Compound, Space group, Functional, Remark, Result
cubic Laves phase YbAl2, -, "PET-OMat (a learned potential that was trained on PBE), at its own relaxed structure and not DFT's", -, volume of the unit cell (24 atoms) 471.1 Å³
Li2Mo6P3Cl3, Pm, PBE+D3(BJ), -, volume of the conventional unit cell (14 atoms) 253.6 Å³; volume per atom 18.12 Å³
Bi1 Ca2 I1, R-3m, PBEsol, -, "conventional cell volume (hexagonal axes, Z = 3) 413.2 Å³"
Au1 Cl6 Cs1 Cu1 Rb1, I-4m2, HSE06, -, unit cell volume (20 atoms) 591.7 Å³; volume per atom 29.58 Å³
Nd2O2(O2), C2/m, r2SCAN, -, volume of the unit cell 174.8 Å³; number of atoms in the cell 12
C2 N2 Nb1 Ta3, Pmm2, PET-OMAD-S (machine-learned potential), -, unit cell volume 87.69 Å³; number of formula units Z 1
F9 Mo2 Rb3, R3m, r2SCAN+U, -, "unit cell volume (hexagonal axes, Z = 3) 739.6 Å³; volume per atom 17.61 Å³"
Mg2CdO3, P2/m, r2SCAN, -, unit cell volume (Z = 2) 129.2 Å³
Hg6 S1 Se2 Te3, C2, SevenNet-l3i5 (machine-learned potential), doubtful: it relaxed to a cell whose proportions differ from the given one's by over 8%, cell volume (Z = 2) 775.5 Å³
Al1 Ti4, Imma, MACE-MPA-0 (machine-learned potential), -, unit cell volume (Z = 4) 330.6 Å³
O6 Sc2 Sr3, I4/mmm, r2SCAN, -, conventional cell volume (Z = 2) 330.2 Å³
Ag2 Ba3 S4, C2/m, r2SCAN+rVV10, -, unit-cell volume (18 atoms) 471.8 Å³
Co1 V1, Pm-3m, HSEsol, -, volume of the unit cell 23.70 Å³; number of formula units Z 1
Bi1 H1 In1 Rb1, R3m, PBEsol, -, unit cell volume (hexagonal axes) 375.1 Å³; number of atoms in the cell 12; volume per atom 31.26 Å³
Cr1 In2 S4, Imma, r2SCAN, -, cell volume (Z = 4) 611.1 Å³; volume per atom 21.83 Å³
Eu2 Ga7 Li1, P-4m2, PBE+U, -, cell volume 212.0 Å³; number of atoms in the cell 10; volume per atom 21.20 Å³
Al1 As1 Ga1 P1, R3m, PBEsol, -, unit cell volume (hexagonal axes) 258.2 Å³; number of formula units Z 3
Cd1 In2 Se4, I422, optB88-vdW, -, volume of the conventional unit cell (14 atoms) 392.1 Å³
Ti2Cr, Cmcm, vdW-DF3-opt1, -, unit cell volume 175.2 Å³; number of atoms in the cell 12
Ti2InN MAX phase, -, HSE06, -, unit cell volume 112.8 Å³; number of formula units Z 2
AlSiCN, P3m1, WC, -, cell volume V (Z = 1) 41.89 Å³
Ta3MoC4, Pm-3m, r2SCAN, -, volume of the conventional unit cell 87.44 Å³; number of atoms in the cell 8
K1 Na2 Rb1 S2, P4mm, r2SCAN+D3(BJ)-ATM, -, cell volume 157.6 Å³; number of atoms in the cell 6; volume per atom 26.26 Å³
Cu1 Si1 Zr1, Pnma, PBEsol, -, volume of the unit cell 181.5 Å³; number of atoms in the cell 12; volume per atom 15.13 Å³
Ag2 Ge1 P6 Si2 Sn1, P1, HSE06, -, unit cell volume 251.9 Å³; number of formula units Z 1; volume per atom 20.99 Å³
Zr2In, P63/mmc, PBEsol, -, unit cell volume (6 atoms) 129.7 Å³
Hg2 Pt7 U1, C2/m, r2SCAN, -, unit-cell volume (20 atoms) 344.0 Å³
O12 Si3 Sm2 Sr3, Ia-3d, r2SCAN, -, unit cell volume 2186 Å³; number of formula units Z 8; volume per atom 13.66 Å³
Cl3 Si1, R-3, PBEsol+D3, -, "unit cell volume (hexagonal axes, Z = 6) 650.0 Å³"
Na1 O6 V3, P-6, r2SCAN, -, volume of the unit cell (20 atoms) 206.0 Å³; volume per atom 10.30 Å³
B2 Fe2 La1, Fddd, PBE, -, cell volume 524.4 Å³; number of formula units Z 8
Ca1 Pb4 Se5, I4/m, PBEsol, -, unit cell volume (20 atoms) 558.9 Å³